DFT results

Q: What does DFT-r2SCAN give for NbPt6Cu (P4/mmm)?
A: The imaginary dielectric function ε2 (interband only) at 0.5 eV is 30, the imaginary dielectric function ε2 (interband only) at 0.75 eV is 42, the imaginary dielectric function ε2 (interband only) at 1 eV is 61, the imaginary dielectric function ε2 (interband only) at 1.25 eV is 50, the imaginary dielectric function ε2 (interband only) at 1.5 eV is 39 and the imaginary dielectric function ε2 (interband only) at 2 eV is 49.

Q: What does DFT-r2SCAN give for orthorhombic NiZn₂Zr (#59)?
A: The bulk modulus K is 131 GPa.